Calculated properties

C6H6KLiO7 (space group P-1) was studied in r²SCAN+rVV10, where its calculated V(∂E_g^dir/∂V) equals 1.33 eV and its bulk modulus equals 23.2 GPa.